Computed values

Within r²SCAN+rVV10, BaO(100) (Fm-3m) grown on Sb2S3(100) (Pnma) is found to have an ideal work of separation (W_sep) of 0.34 J/m2, a minimum interfacial distance of 3.38 Å and an interface dipole potential step ΔV of -0.96 eV.
Within r2SCAN, orthorhombic CaRuZn3 (space group Cmcm) is found to have a 450 nm reflectance of 58 %, a 550 nm reflectance of 57 %, a 633 nm reflectance of 58 % and a 650 nm reflectance of 59 %.